| formula | space group | method | result |
|---|---|---|---|
| C4H8Br4O2Sn | Pbcn, No. 60 | r²SCAN+rVV10 | conventional cell volume (76 atoms) 1078 Å³ |
| CoNi2Sn6 | P-3m1, No. 164 | SevenNet-0 (machine-learned potential) | conventional cell volume 185.4 Å³; number of atoms in the cell 9; volume per atom 20.60 Å³ |
| In5PAs4 | Imm2 | DFT-r2SCAN | conventional cell volume 558.5 Å³; number of formula units Z 2 |
| Ag2AuSn2 | P3m1, No. 156 | DFT-r2SCAN | conventional cell volume 110.7 Å³; number of formula units Z 1 |
| NaAgBiCl5 | C2/c, No. 15 | r²SCAN+rVV10 | conventional cell volume (32 atoms) 879.0 Å³ |
| rock-salt germanium selenide | - | DFT-PBE | conventional cell volume (Z = 4) 180.7 Å³ |
| Ba5Bi3O | I4/mcm, No. 140 | DFT-r2SCAN | conventional cell volume 1413 Å³; number of formula units Z 4 |
| Ti2GeO6 | C222, No. 21 | DFT-PBEsol | conventional cell volume 338.4 Å³; number of atoms in the cell 18 |